## CoLaTeO6 (space group #182)
DFT (r2SCAN) results
energy of formation: -2.03 eV/atom

## NF7C (space group #8)
DFT (r2SCAN) results
energy of formation: -1.34 eV/atom

## VWRh2 (space group P4/mmm)
DFT (r2SCAN) results
energy of formation: -0.27 eV/atom

## Rh2Ca2Ge (space group #15)
DFT (r2SCAN) results
energy of formation: -0.71 eV/atom

## CdAs2 (space group C2221)
DFT (r2SCAN) results
energy of formation: -0.11 eV/atom
lab value: CdAs2 (I4122): formation enthalpy -17.6 kJ/mol (298.15 K)

## C10H12Br8MnN6 (space group #2)
r²SCAN+rVV10 results
energy of formation: -0.24 eV/atom

## Mg4S2SeTe (space group #6)
PET-OMat-S (machine-learned potential) results
energy of formation: -1.22 eV/atom

## AuAg2La5 (space group #140)
DFT (r2SCAN) results
energy of formation: -0.32 eV/atom

## Nb2Rh3 (space group Immm)
DFT (PBEsol) results
energy of formation: -0.42 eV/atom

## MnLiPO4 (space group #63)
r²SCAN+U results
energy of formation: -2.52 eV/atom

## Ga4P2AsSb (space group #156)
PBEsol+D3 results
remark: doubtful: it includes the strain energy of another functional's geometry
energy of formation: -0.24 eV/atom

## ZrNi2O4 (space group #7)
r²SCAN+U results
energy of formation: -2.29 eV/atom

## Hf4NbMoC6 (space group C2/m)
DFT (PBEsol) results
energy of formation: -0.79 eV/atom

## RaCrN2 (space group Cmce)
DFT (r2SCAN) results
energy of formation: -0.88 eV/atom

## Al5PtLa (space group #123)
DFT (r2SCAN) results
energy of formation: -0.62 eV/atom

## CaRhAg (space group Imma)
vdW-DF3-opt1 results
remark: doubtful: it includes the strain energy of another functional's geometry
energy of formation: -0.34 eV/atom